Computed values

With DFT (PBEsol), we obtain for Pb6S3SeTe2 in Cm a volume of the unit cell of 834.4 Å³, a number of atoms in the cell of 24 and a volume per atom of 34.77 Å³.
With r²SCAN+U, we obtain for Li2MnO2 in Ibca a unit cell volume of 824.8 Å³ and a number of formula units Z of 16.
Calculations on Co8 Ni1 Rh1 in P4/m, no. 83 with hybrid DFT (HSE06) (remark: doubtful: the cells may be in different spin or electronic states, so their differences needn't come from the stated change) yield a conventional cell volume (Z = 1) of 121.0 Å³.
With r²SCAN+rVV10, we obtain for Bi2Te3-type In$_{2}$Te$_{3}$ in R$\bar{3}$m, no. 166 a unit cell volume (hexagonal axes, 15 atoms) of 462.3 Å³.
Calculations on Be8CoIrAl2 in P-4m2 with PET-OMAD-S (machine-learned potential) yield a volume of the unit cell (Z = 2) of 218.4 Å³.
With DFT (r2SCAN), we obtain for Bi1 Tl7 in I4/mmm, no. 139 a unit cell volume of 489.6 Å³ and a number of formula units Z of 2.
Calculations on antifluorite K$_{2}$O with rMS-RPBEl yield a cell volume of 288.1 Å³, a number of formula units Z of 4 and a volume per atom of 24.01 Å³.
With SevenNet-0 (machine-learned potential), we obtain for La2 O3 Y1 in P$\bar{3}$m1, no. 164 a unit-cell volume (6 atoms) of 97.21 Å³.
Calculations on Mg1 Pb1 Sn1 Te4 Zn1 in P2/m, no. 10 with MACE-MPA-0 (machine-learned potential) yield a cell volume V (Z = 1) of 236.5 Å³.
Calculations on O6 Pt1 Sr2 Ti1 in I4/m, no. 87 with MACE-MPA-0 (machine-learned potential) yield a unit-cell volume (Z = 2) of 251.1 Å³.
With r²SCAN+rVV10, we obtain for Ag2 In1 Tm1 in Fm$\bar{3}$m, no. 225 a conventional cell volume (Z = 4) of 329.0 Å³.
Calculations on Sr6N2BiSb in Fm-3m with PET-OMAD-S+D3(BJ) (machine-learned potential) yield a unit-cell volume of 1043 Å³, a number of formula units Z of 4 and a volume per atom of 26.06 Å³.